Simulation summary

## Ba7Ir4 (I-43m)
r2SCAN results
net magnetic moment: 0.1 μB/atom

## Li₂LaMg (F4̄3m)
r2SCAN results
density: 2.75 g/cm³
energy above competing phases: 149 meV/atom
cohesive energy: 2.11 eV/atom
states at Fermi level: 1.29 per eV per atom

## TaWSi₄ (P4/mmm)
PET-OMAD-S (machine-learned potential) results
formation energy: -0.5 eV/atom

## Mg₂Hg₄S₅Se (P3m1)
PBE results
volume: 26 Å³/atom

## Y2CoGe2 (C2/m)
PBE results
net magnetic moment: 0.0 μB/atom

## NbRe₂ (P3̄m1)
r2SCAN results
lowest optical phonon at the zone centre (negative if imaginary): 117.8 cm⁻¹

## KCoCl₄ (C2/c)
r²SCAN+rVV10 results
density: 2.68 g/cm³
cohesive energy: 3.22 eV/atom

## Ar₂KVF₆ (Fm3̄m), no spin
r2SCAN results
computed band gap: 3.8 eV

## barium cadmium tantalate (Ba₃CdTa₂O₉) (P3̄m1)
PBE results
remark: doubtful
hole mass (harmonic mean over directions): 1.373 m_e

## CsK₂Cu₃As₂ (R3̄m)
HSE06 results
computed least direct gap: 1.93 eV

## ordered In₀.₅Ga₀.₅N (P3m1), +1.2% biaxial strain in the (0001) plane
PBE results
mean electron effective mass: 0.06 m_e

## Hg₃RhSe₂F₅ (C2/m)
r²SCAN+D4 results
density: 8.39 g/cm³
energy above competing phases: 65 meV/atom

## NaIn₂ (P6₃/mmc)
r2SCAN results
lowest optical phonon at the zone centre (negative if imaginary): 40.66 cm⁻¹

## tetragonal terbium oxyhydroxide
HSE06 results
remark: 4f levels left out
computed least direct gap: 6.74 eV

## CaEu₂Te₃ (P6₃22)
r2SCAN results
volume: 35 Å³/atom

## 2H-SnS2 (P-3m1), sheet, 3 layers
PBE+D3(BJ) results
cleavage energy: 0.3 J/m2

## double perovskite Cs₂NaScF₆
HSE06 results
computed band gap: 9.4 eV

## RbB₂F₇ (P2/c)
r²SCAN+rVV10 results
lowest optical vibration at Γ: 17 cm⁻¹
highest vibration at Γ, with the longitudinal shift: 1324 cm⁻¹

## AlBN₂ (P3m1)
GLLB-SC results
computed smallest direct gap: 7.095 eV

## NiGeAs (Pmn2₁)
r2SCAN results
net magnetic moment: 0.0 μB/atom

## Sb4Se3Te3, sheet, +0.75% uniaxial strain along a shortest lattice vector
HSE06@PBE results
ionization energy: 5.4 eV

## Li₂FeTeO₆ (Pc)
r2SCAN results
volume: 10 Å³/atom

## Li4Mn2(CN2)N2 (I4/mmm)
r2SCAN results
net magnetic moment: 0.0 μB/atom

## WTiC2 (P-6m2)
WC results
computed band gap: 0.0 eV

## LuSc₂Hf₆ (C2/m)
r2SCAN results
volume: 23 Å³/atom

## KCrP₂Se₇ (C2)
r2SCAN results
density: 3.79 g/cm³
energy above competing phases: -2 meV/atom
cohesive energy: 3.15 eV/atom

## cobalt dioxide (CoO₂) (Ima2)
r²SCAN+U results
largest altermagnetic splitting: 0.26 eV
mean altermagnetic splitting: 0.042 eV
lead of the best altermagnetic order over the best other: 365.0 meV per magnetic atom

## HgInO2 (P63/mmc)
PBE results
density of states within about 0.2 eV of the Fermi level: 0.374 states/eV per atom

## Pt3Ge (I4/mcm)
r2SCAN results
volume: 15 Å³/atom

## Na2PdH6 (Fm-3m)
r2SCAN results
density: 2.74 g/cm³
energy above competing phases: 0 meV/atom
cohesive energy: 2.50 eV/atom

## SnGe₆Pb (P3m1), Ga replacing Ge (site 4 of 6), 1 in 24
PBEsol results
density of states within about 0.4 eV of the Fermi level: 0.108 states/eV per atom

## MgGeN2 (R-3m), +1.6% uniaxial strain along [0001]
PBEsol results
shear modulus (Hill average): 146.3 GPa
Young's modulus (Hill average): 347.9 GPa
elastic constant C11: 448.0 GPa
elastic constant C12: 111.7 GPa
elastic constant C13: 38.18 GPa